Simulation summary

crystal; space group; method; remark; result
Co2 Ga1 Ge1; Fm3̄m; r2SCAN; -; total spin moment 1.41 μB/formula unit
B1 H2 Si3 Th3; P6̄2m; r2SCAN; -; total magnetic moment 0.00 μB/formula unit
matlockite-type barium fluoride chloride; P4/nmm; HSE06; -; magnetic moment 0.00 μB per formula unit
Cu1 Lu3 O5; P6̄m2; r2SCAN; -; magnetic moment 0.00 μB per formula unit
molybdenum dioxydibromide; Cm; r2SCAN; -; net moment 0.00 μB per formula unit
A-type cerous oxide; -; PBE+D3; -; net magnetic moment per formula unit 2.0 μB
PdCo3Au3In5; P3m1; LDA; another spin order may be lower; net moment per formula unit 2.06 μB
strontium metatantalate; Pnma; r2SCAN+rVV10; -; net moment per formula unit 0.00 μB
Mn3 W4; R3̄m; LDA; another spin order may be lower; magnetic moment 3.91 μB per formula unit
Sn2SeS; Cm; optB86b-vdW; -; total magnetic moment per formula unit 0.00 μB
Mg6VO8; Fm-3m; r2SCAN+U; -; net moment per formula unit 1.00 μB
Ti3Nb2Al3; Immm; r2SCAN; -; net magnetic moment 0.00 μB/formula unit
Br2 Te2 Th1; C2/m; r2SCAN+rVV10; -; total magnetic moment 0.00 μB/formula unit
TaNb3C4; Cmmm; r2SCAN; -; net magnetic moment 0.00 μB per formula unit
Au3Si2; R-3c; r2SCAN; -; magnetic moment per formula unit 0.00 μB
Al1 Ge1; P1̄; r2SCAN; -; net magnetic moment 0.00 μB per formula unit
Hg2 K4 Po1 Se1; I4₁/amd; r2SCAN+rVV10; -; total spin moment per formula unit 0.00 μB
NdCu2Ge2; I4/mmm; PBEsol; other calculations of this phase find no net moment; net magnetic moment 3.28 μB per formula unit
CrIr3; R-3m; LDA; another spin order may be lower; net magnetic moment 1.02 μB per formula unit
Nb18 Sb11 Te31; P3m1; r2SCAN+rVV10; -; net moment per formula unit 0.00 μB
Cu1 Fe1 Mn1 Ru1 Ti2; P4/nmm; r2SCAN; the magnetic order is undecided; magnetic moment per formula unit 0.00 μB
Ga4 Mn1 Ru3; P4/mmm; PBEsol; another spin order may be lower; magnetic moment per formula unit 2.51 μB
P2 Ra2 S6; P2₁/c; r2SCAN+rVV10; -; total spin moment 0.00 μB/formula unit
Cr3 Ir4 V1; I4/mmm; r2SCAN; -; magnetic moment per formula unit 0.00 μB
Al7 Cu24 Sc1; Pm3̄m; r2SCAN; -; total magnetic moment 0.00 μB per formula unit
B6 Ga4 O40 P10; P4̄; r2SCAN; -; net magnetic moment 0.00 μB per formula unit
Sr5Nb4O15; P-3c1; r2SCAN; -; net moment per formula unit 0.00 μB
K3V5O14; P-1; r2SCAN; -; total spin moment per formula unit 0.00 μB
K3 Se2; P6̄; HSE06; -; net moment 0.00 μB per formula unit
B4 Hf1 Mg1; P6/mmm; r2SCAN; -; total magnetic moment 0.00 μB/formula unit
Au2 Zr1; I4/mmm; r2SCAN+D3; in its own antiferromagnetic order; magnetic moment per formula unit 0.00 μB
Li1 Mo4 N16 Ta8; P4/mmm; r2SCAN+rVV10; -; total magnetic moment 0.00 μB/formula unit